- orthorhombic Rb2CrBr4Cl2 [Cmme]: r²SCAN+U+rVV10 shifted to the HSE06 gap refractive index at long wavelengths 5.16, electronic permittivity 26.7, refractive index at 589 nm 1.76, birefringence at long wavelengths 5.407, birefringence at 589 nm 0.306, onset of direct absorption at 1 per μm 0.31 eV